DFT results

SrLaB12 in Fm-3m was studied in r²SCAN, where its unscreened intraband plasma energy equals 4.03 eV, its first (lowest) plasmon energy equals 1.47 eV, its width of the transparent region above the plasmon frequency equals 0.57 eV, its α<sub>s</sub> (opaque sample) equals 60 %, its visible light transmittance of a 10 nm film equals 66 % and its average interband ε₂ between 800 and 2500 nm equals 5.9.

Within r²SCAN, TmNiGe₃ in Cmmm is found to have an Eliashberg coupling constant λ of 0.51, a partial λ of the lowest three phonon branches relative to λ<sub>tot</sub> of 21 %, a critical temperature for superconductivity with the 4f electrons treated as nonmagnetic of 0.90 K, a T<sub>c</sub> (anisotropic gap, no 4f moments) of 1.2 K, a McMillan T<sub>c</sub> neglecting 4f magnetic moments of 1.0 K and an Allen–Dynes T<sub>c</sub> neglecting 4f magnetic moments of 1.1 K.